Simulation summary

At the r2SCAN level, Y3Mn3Ga2Al (P-62m, No. 189) shows a volume of 20.8 Å³/atom.

At the r2SCAN+rVV10 level, AgAsS2 (Cmc21) (remark: without LO-TO splitting) shows a highest zone-center phonon of 369 cm-1.

According to PBE+D3, antifluorite potassium telluride (biaxially strained by +2% in the (001) plane, cell otherwise fixed) has an energy relative to the unstrained cell of 2.749 meV/atom and a mean in-plane stress, positive in tension of 0.537 GPa.

At the r2SCAN level, Mn2SnSb (Pmmn, No. 59) shows a volume of 21.1 Å³/atom.

At the PBEsol level, Ca6As2PI3 (C2/m, No. 12) shows a volume of 29.5 Å³/atom.

At the G0W0 from r2SCAN level, B1 strontium oxide shows a least direct gap by G0W0 from r2SCAN of 5.74 eV and an excess of the least direct gap over the band gap by G0W0 from r2SCAN of 0.13 eV. Experiment gives it a smallest direct gap of 5.79 eV (NaCl structure, 2 K, at X).

At the PET-OMAD-S (machine-learned potential) level, NbTaVC2 (R3m, No. 160) shows a volume of 11.7 Å³/atom.

According to PBE, V3Be (Pm-3n) has a volume of 12.3 Å³/atom.

At the PBEsol level, AgCuAl2 (Fm-3m, No. 225) shows a lowest optical phonon at the zone centre (negative if imaginary) of 92.94 cm⁻¹.

According to DD-r2SCANH with spin-orbit coupling, SrSO4·H2O (C2/c, No. 15) has a calculated band gap of 9.82 eV.

According to r2SCAN+rVV10, Ba3Si2As4 (C2/c, No. 15) has a calculated band gap of 0.99 eV.

At the RPBE level, a (1 0 0)-oriented surface of YSc2InN4 (I-4m2, No. 119) (d_slab = 11.5 Å) (remark: doubtful: it includes the strain energy of another functional's geometry) shows a surface energy of 0.78 J/m2.

According to PBEsol, hcp cobalt (P6_3/mmc, No. 194) (remark: without LO-TO splitting) has a highest zone-center phonon of 262 cm-1.

According to PBEsol, Li2WO4·H2O (P2_1, No. 4) has a formation energy of -1.92 eV/atom.

At the r2SCAN level, NaEuSe2 (R-3m, No. 166) (remark: the magnetic order is undecided) shows a magnetic moment of 1.50 μB/atom.

According to r2SCANh, a neutral Te-on-Mo antisite defect (next to 3 S and 3 Se) in ordered MoS0.5SeTe0.5 (P3m1, No. 156) (24-atom simulation cell) has a calculated widest gap near the Fermi level of 0.510 eV and a calculated gap between filled and empty levels of 0.390 eV.